Calculations on Sn2OClF (space group Cmme) with r2SCAN meta-GGA yield a number of electrons in occupied 5s states per Sn atom of 1.8, a centroid of the occupied Sn 5s PDOS (E_VBM = 0) of -4.13 eV, a number of electrons in occupied 5p states per Sn atom of 1.0, a centroid of the occupied Sn 5p PDOS (E_VBM = 0) of -3.61 eV, a number of electrons in occupied 2p states per O atom of 5.0 and a centroid of the occupied O 2p PDOS (E_VBM = 0) of -3.92 eV.
Calculations on PbCrF5 (space group C2/c) with r2SCAN+U yield a number of electrons in occupied 2p states per F atom of 5.6 and a centroid of the occupied F 2p PDOS (E_VBM = 0) of -3.68 eV.
Calculations on MgSc3O (space group Pmmm) with r2SCAN meta-GGA yield a number of electrons in occupied 3d states per Sc atom of 1.9, a barycentre of the filled part of the Sc 3d band referenced to the Fermi energy of -1.32 eV, a number of electrons in occupied 2p states per O atom of 5.0 and a barycentre of the filled part of the O 2p band referenced to the Fermi energy of -6.73 eV.
Calculations on Ga5Pd4Y2 (space group Fmmm) with r2SCAN meta-GGA yield a number of electrons in occupied 4p states per Ga atom of 2.3 and a barycentre of the filled part of the Ga 4p band referenced to the Fermi energy of -3.46 eV.
With r2SCAN+U, we obtain for Cr2FeBiO8 (space group C2/m) a number of electrons in occupied 3d states per Cr atom of 3.9, a centroid of the occupied Cr 3d PDOS (E_VBM = 0) of -3.16 eV, a number of electrons in occupied 2p states per O atom of 4.9 and a centroid of the occupied O 2p PDOS (E_VBM = 0) of -3.27 eV.
With r2SCAN meta-GGA, we obtain for AuPt3La2Si4 (space group P-4m2) a number of electrons in occupied 5d states per Au atom of 9.5, a barycentre of the filled part of the Au 5d band referenced to the Fermi energy of -5.50 eV, a number of electrons in occupied 3p states per Si atom of 2.9 and a barycentre of the filled part of the Si 3p band referenced to the Fermi energy of -3.81 eV.
With r2SCAN meta-GGA, we obtain for GaNi7As2Te2 (space group I4/mmm) a number of electrons in occupied 3d states per Ni atom of 8.9, a barycentre of the filled part of the Ni 3d band referenced to the Fermi energy of -2.06 eV, a number of electrons in occupied 4s states per Ga atom of 1.3, a barycentre of the filled part of the Ga 4s band referenced to the Fermi energy of -7.60 eV, a number of electrons in occupied 4p states per Ga atom of 2.6 and a barycentre of the filled part of the Ga 4p band referenced to the Fermi energy of -4.08 eV.
With r2SCAN meta-GGA, we obtain for ZnTeO4 (space group Pnc2) a number of electrons in occupied 2p states per O atom of 5.1 and a centroid of the occupied O 2p PDOS (E_VBM = 0) of -3.14 eV.
Calculations on CeNiSb2 (space group P21/m) with r2SCAN meta-GGA yield a number of electrons in occupied 5d states per Ce atom of 2.3, a barycentre of the filled part of the Ce 5d band referenced to the Fermi energy of -2.69 eV, a number of electrons in occupied 4f states per Ce atom of 1.2, a barycentre of the filled part of the Ce 4f band referenced to the Fermi energy of -0.42 eV, a number of electrons in occupied 3d states per Ni atom of 9.0 and a barycentre of the filled part of the Ni 3d band referenced to the Fermi energy of -1.78 eV.
With r2SCAN+rVV10, we obtain for CsCuBrCl (space group Cmcm) a number of electrons in occupied 3p states per Cl atom of 5.7 and a centroid of the occupied Cl 3p PDOS (E_VBM = 0) of -4.01 eV.
With r2SCAN+rVV10, we obtain for GaIn2I3 (space group Immm) a number of electrons in occupied 5s states per In atom of 1.9, a centroid of the occupied In 5s PDOS (E_VBM = 0) of -3.48 eV, a number of electrons in occupied 5p states per In atom of 1.0, a number of electrons in occupied 4s states per Ga atom of 2.0, a centroid of the occupied Ga 4s PDOS (E_VBM = 0) of -4.38 eV and a number of electrons in occupied 4p states per Ga atom of 1.1.
With r2SCAN meta-GGA, we obtain for Ga3RhSr3 (space group C2/m) a number of electrons in occupied 4d states per Rh atom of 8.6, a barycentre of the filled part of the Rh 4d band referenced to the Fermi energy of -2.21 eV, a number of electrons in occupied 4s states per Ga atom of 1.4, a barycentre of the filled part of the Ga 4s band referenced to the Fermi energy of -6.04 eV, a number of electrons in occupied 4p states per Ga atom of 2.6 and a barycentre of the filled part of the Ga 4p band referenced to the Fermi energy of -1.65 eV.